Crystal & Space group & System & Theory & Remark & Result \\
\hline
C12H8CdN4O2 & P2_1/c & - & r2SCAN+rVV10 & - & convex hull distance ΔE_hull 232 meV per atom; cohesion energy 5.20 eV per atom; crystallographic density D_x 2.02 g/cc \\
majindeite (Mg2Mo3O8) & - & magnesium self-interstitial (Mg_i), in the growth that favours it most & r2SCAN with HSE06 band edges & further charges may be stable & formation energy (charge +2, Fermi level at VBM) -2.21 eV \\
Ca6 K2 O15 Si4 & P2/c & substitutional phosphorus on the silicon site (PSi), site 4g at 0.27 0.25 0.93, in the growth that favours it most & r2SCAN with HSE06 band edges & - & defect formation energy at mid-gap 0.00 eV \\
C10H8FNO4 & P-1 & - & r2SCAN+rVV10 & - & electron effective mass along an axis tilted 3 degrees from [01−1] 3.9 m₀; electron effective mass along an axis tilted 16 degrees from [1−1−1] 14 m₀; m_e* at 14° from a 40 m₀ \\